Computed values

Sr2AgAu2 (space group Immm) was studied in r²SCAN, where its CIE 1976 lightness equals 81, its a* (CIELAB colour) equals 0.00, its CIE 1976 b* coordinate equals 8 and its C* equals 8.
Within r2SCAN+rVV10, Cs2RbSn2Br7 (space group I4/mmm) is found to have a theoretical band gap of 1.05 eV.
Positive charge carriers (holes) in Ba6ZrS8 (space group Fm-3m) was studied in HSE06 with spin–orbit coupling, where its peak thermoelectric power factor per relaxation time at 300 K equals 25 ×10¹⁰ W/(m K² s), its peak thermoelectric power factor per relaxation time at 600 K equals 38 ×10¹⁰ W/(m K² s) and its peak thermoelectric power factor per relaxation time at 900 K equals 43 ×10¹⁰ W/(m K² s).
In22.1Ga11.2Zn8.3O58.3 glass was studied in r2SCAN with HSE06's shift (remark: a learned potential made the glass), where its index of refraction at 633 nm equals 2.070.
Within r²SCAN, K2MnTe2 (space group Ibam) is found to have a mean-field estimate of the ordering temperature of 520 K, a Curie-Weiss temperature θ_CW of -538 K, a bandwidth of the spin-wave dispersion of 54 meV and a maximum magnon velocity of 28 km s⁻¹.
Th2Pd (space group I4/mcm) was studied in r²SCAN, where its mean atoms-in-molecules (AIM) charge on Th equals 0.69 e and its mean atoms-in-molecules (AIM) charge on Pd equals -1.37 e.
Within r2SCAN+rVV10, AsTeSe glass (atomic ratio As:Te:Se = 30:59:11) (remark: a learned potential made the glass; this method failed its lab check; its conductivities tend to be low) is found to have an Allen–Feldman (AF) thermal conductivity at T = 300 K of 0.130 W m-1 K-1 and an α(300 K) of 0.107 mm²/s.
Ba3ZnSn3 (space group C2/m) was studied in r²SCAN, where its density of states at the Fermi level with spin-orbit coupling equals 0.13 per eV per atom.
Within PBEsol, Y4ZnGe3 (space group P4/mmm) is found to have a lowest optical phonon frequency at Γ (imaginary shown as negative) of 68.01 cm⁻¹.
N-type conduction in CuTaF6 (space group R-3) was studied in r2SCAN with spin–orbit coupling (remark: The undoped crystal's own electrons and holes change the coefficient by 10 μV/K or more up to 10¹⁹ per cm³ at 900 K, and the second set's often at heavier doping and lower temperature too. Those values, of which some even have their sign reversed, hang on the gap, and on giving electrons and holes the same relaxation time. r2SCAN usually makes a gap too narrow. HSE06 gives these bands a gap of 2.69 eV; The electrons are so heavy that they may hop rather than move in bands, which the calculation assumes), where its Seebeck coefficient S at T = 900 K and doping concentration 1e+18 cm⁻³ equals 132 uV/K, its Seebeck coefficient S at T = 900 K and doping concentration 1e+19 cm⁻³ equals -448 uV/K, its Seebeck coefficient S at T = 900 K and doping concentration 1e+20 cm⁻³ equals -493 uV/K and its Seebeck coefficient S at T = 900 K and doping concentration 1e+21 cm⁻³ equals -296 uV/K.
Within r²SCAN, Ba2Au3Zn5 (space group Ibam) is found to have a mean atoms-in-molecules (AIM) charge on Ba of 1.31 e, a mean atoms-in-molecules (AIM) charge on Au of -1.01 e and a mean atoms-in-molecules (AIM) charge on Zn of 0.08 e.
Within r²SCAN, NaNbS6 (space group Cc) is found to have a shear modulus G of 11.8 GPa, a modulus of elasticity of 30.4 GPa, a Poisson's coefficient ν of 0.28, a theoretical density of 2.95 g cm⁻³, a B of 22.1 GPa and a universal elastic anisotropy index of 1.4.
Within r2SCAN+rVV10 and r2SCAN, BaAg2SnSeS3 (space group P1) (remark: signs depend on the cell's orientation) is found to have a piezoelectric charge coefficient d11 of 5.4 pC/N, a piezoelectric charge coefficient d12 of -2.6 pC/N, a piezoelectric charge coefficient d13 of -1.0 pC/N, a piezoelectric charge coefficient d14 of -0.4 pC/N, a piezoelectric charge coefficient d15 of 1.8 pC/N and a piezoelectric charge coefficient d16 of -1.3 pC/N.
Within r2SCAN, Reuss's bound at 300 K, BaSrF4 (space group P4/mmm) is found to have a bulk modulus in the Reuss approximation at T = 300 K from the r2SCAN meta-GGA of 61.6 GPa.
InTe (space group P-62c) was studied in the study of doping limits (r2SCAN+rVV10, against HSE06's band edges), where its VBM-referenced Fermi energy at the hole-doping limit equals -0.37 eV.
Within HSE06, a fluorine atom occupying an oxygen lattice site in Ba2PtZrO6 (space group Fm-3m) is found to have an E(+/0) - E_VBM of 1.98 eV, an E_CBM - E(+/0) of 1.33 eV, an E(0/-) - E_VBM of 3.06 eV and an E_CBM - E(0/-) of 0.26 eV.